With r²SCAN, we obtain for a (130)-oriented surface of Au2 Ba3 Sn3 (No. 63) a surface formation energy of 0.5 J m-2.